Calculated properties

compound & symmetry & method & result \\
\hline
rhombohedral Ba2 Cl2 O5 Si2 & #155 & optB86b-vdW & unit-cell volume (hexagonal axes) 630.3 Å³; number of formula units Z 3 \\
orthorhombic Ag1 Au2 & #71 & DFT-r2SCAN & unit-cell volume (6 atoms) 104.7 Å³ \\
Ti3N5 & P4/nmm & DFT-r2SCAN & unit-cell volume 168.3 Å³; number of atoms in the cell 16 \\
body-centered tetragonal zinc oxide & - & DFT-PBE & unit-cell volume 103.9 Å³; number of atoms in the cell 8 \\